{"compound": "Ba3ZnAl4", "space_group": "P63mc", "method": "r2SCAN, harmonic", "upper-to-lower edge frequency ratio of the lowest phonon band gap (r2SCAN, 1 if no gap)": 1.16, "ZPVE (r²SCAN) [meV atom⁻¹]": 26.7, "S_vib(298 K, r2SCAN) [J/(mol K)]": 319.2}